Compound	Symmetry	System	Theory	Midgap formation energy [eV]
Ge3O4	P42/mbc, tetragonal	substitutional chlorine on the oxygen site, Wyckoff site 8g, x = 0.33, y = 0.83, z = 0.25, growth conditions minimizing the defect's E_form	r²SCAN with HSE06 band edges	2.27
GaS (gallium(II) sulfide)	R-3m, rhombohedral	substitutional chlorine on the sulfur site, at the chemical potential limit most favorable to the defect	r²SCAN+rVV10 with HSE06 band edges	1.11